Simulation summary

formula & symmetry & functional & result \\
\hline
CaMg₈ & No. 139 & r²SCAN & unit-cell volume (Z = 2) 439.7 Å³ \\
MnNi₇ & No. 123 & GGA-PBEsol & unit-cell volume (Z = 1) 84.69 Å³; volume per atom 10.59 Å³ \\
HgCd₂Te₂Se & No. 36 & r2SCAN+rVV10 & unit-cell volume 781.4 Å³; number of atoms in the cell 24 \\
Hf₂V₂CN₂ & No. 44 & r2SCAN+SOC & unit-cell volume (Z = 2) 164.2 Å³; volume per atom 11.73 Å³ \\